Computed values

| Crystal | Symmetry | expt. | Theory | Result |
|---|---|---|---|---|
| SrCaVF6 | P-31c | - | r2SCAN+U shifted to the HSE06 gap | refractive index at long wavelengths 1.45; electronic permittivity 2.11; refractive index at 589 nm 1.46; birefringence at long wavelengths 0.021; birefringence at 589 nm 0.022; Abbe number 78 |
| SrMn(AsO4)2 | C2/m | - | r2SCAN+U shifted to the HSE06 gap | refractive index at long wavelengths 1.94; electronic permittivity 3.76; refractive index at 589 nm 2.00; birefringence at long wavelengths 0.046; birefringence at 589 nm 0.054; Abbe number 19 |
| gibbsite Al(OH)3 | P21/c | refractive index = 1.583 (bayerite, at 589 nm, single value), size of the birefringence = 0.023 (hydrargillite (gibbsite)) | r2SCAN+rVV10 shifted to the HSE06 gap | refractive index at long wavelengths 1.56; electronic permittivity 2.45; refractive index at 589 nm 1.57; birefringence at long wavelengths 0.024; birefringence at 589 nm 0.024; Abbe number 89 |
| Ag9BS6 | P1 | - | r2SCAN shifted to the HSE06 gap | refractive index at long wavelengths 2.89; electronic permittivity 8.33; refractive index at 589 nm 3.14; birefringence at long wavelengths 0.045; birefringence at 589 nm 0.134; onset of direct absorption at 1 per μm 1.30 eV |
| CaZnCo2F8 | Cmmm | - | r2SCAN+U shifted to the HSE06 gap | refractive index at long wavelengths 1.50; electronic permittivity 2.25; refractive index at 589 nm 1.51; birefringence at long wavelengths 0.025; birefringence at 589 nm 0.026; Abbe number 76 |
| Cs4AuI2Br | P2/m | - | r2SCAN+rVV10 shifted to the HSE06 gap | refractive index at long wavelengths 1.79; electronic permittivity 3.19; refractive index at 589 nm 1.85; birefringence at long wavelengths 0.003; birefringence at 589 nm 0.005; Abbe number 17 |
| C14H13O5P | P-1 | - | r2SCAN+rVV10 shifted to the HSE06 gap | refractive index at long wavelengths 1.77; electronic permittivity 3.12; refractive index at 589 nm 1.82; birefringence at long wavelengths 0.331; birefringence at 589 nm 0.381; Abbe number 19 |
| Pb2CrF7 | P21/c | - | r2SCAN+U shifted to the HSE06 gap | refractive index at long wavelengths 1.72; electronic permittivity 2.97; refractive index at 589 nm 1.75; birefringence at long wavelengths 0.016; birefringence at 589 nm 0.017; Abbe number 47 |
| SrAg2S2 | I41/amd | - | r2SCAN shifted to the HSE06 gap | refractive index at long wavelengths 2.38; electronic permittivity 5.65; refractive index at 589 nm 2.53; birefringence at long wavelengths 0.035; birefringence at 589 nm 0.007; Abbe number 11 |
| tetragonal Sr2MgMoO6 | - | - | r2SCAN shifted to the HSE06 gap | refractive index at long wavelengths 2.16; electronic permittivity 4.67; refractive index at 589 nm 2.25; birefringence at long wavelengths 0.003; birefringence at 589 nm 0.002; Abbe number 16 |
| TiSnF6 | C2/c | - | r2SCAN shifted to the HSE06 gap | refractive index at long wavelengths 1.73; electronic permittivity 2.98; refractive index at 589 nm 1.77; birefringence at long wavelengths 0.031; birefringence at 589 nm 0.038; Abbe number 24 |
| orthorhombic SrH2 | - | - | r2SCAN shifted to the HSE06 gap | refractive index at long wavelengths 1.89; electronic permittivity 3.56; refractive index at 589 nm 1.95; birefringence at long wavelengths 0.031; birefringence at 589 nm 0.041; Abbe number 21 |
| RbLaBeSe3 | Cmcm | - | r2SCAN+rVV10 shifted to the HSE06 gap | refractive index at long wavelengths 2.23; electronic permittivity 4.95; refractive index at 589 nm 2.35; birefringence at long wavelengths 0.142; birefringence at 589 nm 0.177; Abbe number 13 |
| CoInTeO6 | P312 | - | r2SCAN+U shifted to the HSE06 gap | refractive index at long wavelengths 2.09; electronic permittivity 4.37; refractive index at 589 nm 2.15; birefringence at long wavelengths 0.125; birefringence at 589 nm 0.142; Abbe number 24 |
| Ca4SbNSe | Cmcm | - | r2SCAN+rVV10 shifted to the HSE06 gap | refractive index at long wavelengths 2.56; electronic permittivity 6.53; refractive index at 589 nm 2.88; birefringence at long wavelengths 0.057; birefringence at 589 nm 0.146; onset of direct absorption at 1 per μm 1.96 eV |
| Cs2LiCdBr5 | Cmc21 | - | r2SCAN+rVV10 shifted to the HSE06 gap | refractive index at long wavelengths 1.75; electronic permittivity 3.07; refractive index at 589 nm 1.79; birefringence at long wavelengths 0.027; birefringence at 589 nm 0.030; Abbe number 31 |
| HoY2N3 | P-3m1 | - | r2SCAN shifted to the HSE06 gap | refractive index at long wavelengths 2.92; electronic permittivity 8.51; refractive index at 589 nm 3.03; birefringence at long wavelengths 0.000; birefringence at 589 nm 0.002; onset of direct absorption at 1 per μm 1.49 eV |
| Cs8ZrMo6O24 | C2/m | - | r2SCAN shifted to the HSE06 gap | refractive index at long wavelengths 1.82; electronic permittivity 3.32; refractive index at 589 nm 1.86; birefringence at long wavelengths 0.025; birefringence at 589 nm 0.026; Abbe number 34 |
| calcite-type CdCO3 | - | refractive index = 1.851 (otavite, calcite type, at 589 nm, in the basal plane) | r2SCAN shifted to the HSE06 gap | refractive index at long wavelengths 1.74; electronic permittivity 3.04; refractive index at 589 nm 1.76; birefringence at long wavelengths 0.192; birefringence at 589 nm 0.204; Abbe number 53 |
| Y3O3Se | R-3 | - | r2SCAN shifted to the HSE06 gap | refractive index at long wavelengths 2.52; electronic permittivity 6.33; refractive index at 589 nm 2.87; birefringence at long wavelengths 0.032; birefringence at 589 nm 0.064; onset of direct absorption at 1 per μm 1.58 eV |
| Ge2SiAs3 | C2/m | - | r2SCAN+rVV10 shifted to the HSE06 gap | refractive index at long wavelengths 3.44; electronic permittivity 11.9; refractive index at 589 nm 4.01; birefringence at long wavelengths 0.074; birefringence at 589 nm 0.253; onset of direct absorption at 1 per μm 1.54 eV |
| Ra2LaTaO6 | C2/m | - | r2SCAN shifted to the HSE06 gap | refractive index at long wavelengths 2.03; electronic permittivity 4.11; refractive index at 589 nm 2.07; birefringence at long wavelengths 0.007; birefringence at 589 nm 0.008; Abbe number 37 |
| K3LaNd2O6 | C2/m | - | r2SCAN shifted to the HSE06 gap | refractive index at long wavelengths 1.84; electronic permittivity 3.38; refractive index at 589 nm 1.87; birefringence at long wavelengths 0.094; birefringence at 589 nm 0.102; Abbe number 36 |
| NaLiMgSe2 | P3m1 | - | r2SCAN shifted to the HSE06 gap | refractive index at long wavelengths 2.07; electronic permittivity 4.28; refractive index at 589 nm 2.16; birefringence at long wavelengths 0.030; birefringence at 589 nm 0.039; Abbe number 17 |